Calculated properties

Pu3ThRb4Se8 (space group R-3m) was studied in hybrid DFT (HSE06), where its theoretical bandgap equals 0.00 eV.
Na2SnTeO6 (space group R3) (-1% uniaxial strain along [0001]) was studied in hybrid DFT (HSE06), where its theoretical bandgap equals 4.44 eV.
In2MgSr (space group Fm-3m) was studied in hybrid DFT (HSE06), where its theoretical bandgap equals 0.00 eV.
Within DFT (r2SCAN), FeIr (space group I41/amd) is found to have a theoretical bandgap of 0.00 eV.
OsYbSr2O6 (space group P2_1/c) was studied in hybrid DFT (HSE06), where its theoretical bandgap equals 2.14 eV.
Within hybrid DFT (HSE06), ScCaCsBr6 (space group P312) is found to have a theoretical bandgap of 4.93 eV.
Rh3TiGe2 (space group P6_3/mmc) was studied in DFT (r2SCAN), where its theoretical bandgap equals 0.00 eV.
Ag3K3SbAs (space group R3m) was studied in GW (G0W0 from HSE06), where its theoretical bandgap equals 2.05 eV.
Pb4SeS2Te (space group C2/m) was studied in hybrid DFT (HSE06), where its theoretical bandgap equals 0.92 eV.
Within DFT (r2SCAN), Nb4Cr2Si5 (space group Ibam) is found to have a theoretical bandgap of 0.00 eV.
AgMo4 (space group I4/m) was studied in hybrid DFT (HSE06), where its theoretical bandgap equals 0.00 eV.
Within hybrid DFT (HSE06), CaSr2BaSe4 (space group P2/m) is found to have a theoretical bandgap of 2.91 eV.
Within hybrid DFT (HSE06), AgYS2 (space group Imma) is found to have a theoretical bandgap of 1.79 eV.
Within HISS, a (11-20) surface slab of IrLaAs2 (thickness: approx. 10 Å, indexing: ordered cell) is found to have a theoretical bandgap of 0.00 eV.
BaSrNH (space group Cm) (+2% biaxial strain in the (010) plane, other dimensions held) was studied in DFT (PBEsol), where its theoretical bandgap equals 1.79 eV.
Within G0W0 with spin-orbit coupling, BeHgTe2 (space group Pna2_1) is found to have a theoretical bandgap of 1.87 eV.
Within hybrid DFT (HSE06), Ge2SiS6 (space group Ibam) is found to have a theoretical bandgap of 2.73 eV.
Within DFT (r2SCAN), Ce4O4S3 (space group Pbam) is found to have a theoretical bandgap of 0.00 eV.
Within hybrid DFT (HSE06), AlYScN3 (space group P-3m1) is found to have a theoretical bandgap of 1.25 eV.
ordered Ba0.6Ca0.4O (space group P3) was studied in DFT (r2SCAN), where its theoretical bandgap equals 2.29 eV.
Na3Mg2SbO6 (space group C2/m) was studied in hybrid DFT (HSE06), where its theoretical bandgap equals 5.14 eV.
Ga9Fe2 (space group P2_1/c) was studied in hybrid DFT (HSE06), where its theoretical bandgap equals 0.00 eV.
Within hybrid DFT (HSE06), Zn2TeSe (space group R3m) is found to have a theoretical bandgap of 1.55 eV. Measurements on ZnSe0.5Te0.5 (alloy, F-43m) find a band gap of 2.3 eV.
AlGaS2 (space group Cm) (on the lattice of AlGaSe2) was studied in rVV10, where its theoretical bandgap equals 0.98 eV.